Computed values

[r2SCAN+SOC] TiS₃ in P2₁/m, #11 (remark: The undoped crystal's own electrons and holes change the coefficient by 10 μV/K or more up to 10¹⁹ per cm³ at 600 K and up to 10¹⁹ at 900 K, and the second set's often at heavier doping and lower temperature too. Those values hang on the gap, and on giving electrons and holes the same relaxation time. r2SCAN usually makes a gap too narrow. HSE06 gives these bands a gap of 1.08 eV): intrinsic S(300 K) along the σ_max axis = 644 μV/K, intrinsic S(600 K) along the σ_max axis = -177 μV/K, intrinsic S(900 K) along the σ_max axis = -82 μV/K, Seebeck coeff. (intrinsic, 2nd most conductive direction, 300 K) = -377 μV/K, Seebeck coeff. (intrinsic, 2nd most conductive direction, 600 K) = 364 μV/K, Seebeck coeff. (intrinsic, 2nd most conductive direction, 900 K) = 264 μV/K
[r2SCAN+SOC] NaGe₃P₃ in Pmc2₁, #26: intrinsic Seebeck coefficient at 900 K = -358 μV/K
[r2SCAN+SOC] Ag2HgGeTe2Se2 in C2 (remark: The undoped crystal's own electrons and holes change the coefficient by 10 μV/K or more up to 10¹⁸ per cm³ at 300 K, up to 10¹⁹ at 600 K and up to 10²⁰ at 900 K, and the second set's often at heavier doping and lower temperature too. Those values, of which some even have their sign reversed, hang on the gap, and on giving electrons and holes the same relaxation time. r2SCAN usually makes a gap too narrow. HSE06 gives these bands a gap of 0.46 eV): intrinsic thermopower along the third most conductive direction at 300 K = -240 μV/K, intrinsic thermopower along the third most conductive direction at 600 K = -171 μV/K, intrinsic thermopower along the third most conductive direction at 900 K = -166 μV/K
[HSE06+SOC] HfSiTe in P4/nmm, #129: intrinsic Seebeck coefficient along the a axis at 600 K = -3 μV/K, intrinsic Seebeck coefficient along the c axis at 300 K = -10 μV/K, intrinsic Seebeck coefficient along the c axis at 600 K = -18 μV/K, intrinsic Seebeck coefficient along the c axis at 900 K = -22 μV/K
[HSE06+SOC] Nb₂PdS₆ in C2/m, #12: intrinsic Seebeck coefficient at 300 K = -23 μV/K, intrinsic Seebeck coefficient at 600 K = -3 μV/K, intrinsic Seebeck coefficient at 900 K = 1 μV/K
[HSE06+SOC] Ca₂Sb₂O₂Se₃ in C2/m, #12: intrinsic Seebeck coefficient at 900 K = -12 μV/K
[HSE06+SOC] NbRuP in Pnma, #62: intrinsic Seebeck coefficient along the a axis at 300 K = -16 μV/K, intrinsic Seebeck coefficient along the a axis at 600 K = -25 μV/K, intrinsic Seebeck coefficient along the a axis at 900 K = -26 μV/K, intrinsic b-axis thermopower at 300 K = 0 μV/K, intrinsic b-axis thermopower at 600 K = -1 μV/K, intrinsic b-axis thermopower at 900 K = -2 μV/K
[r2SCAN+SOC] RhSbAs in P2₁/c, #14 (remark: The undoped crystal's own electrons and holes change the coefficient by 10 μV/K or more up to 10¹⁹ per cm³ at 600 K and up to 10²⁰ at 900 K, and the second set's often at heavier doping and lower temperature too. Those values hang on the gap, and on giving electrons and holes the same relaxation time. r2SCAN usually makes a gap too narrow. HSE06 gives these bands a gap of 0.59 eV): intrinsic Seebeck coefficient at 300 K = 57 μV/K, intrinsic Seebeck coefficient at 600 K = 52 μV/K, intrinsic Seebeck coefficient at 900 K = 41 μV/K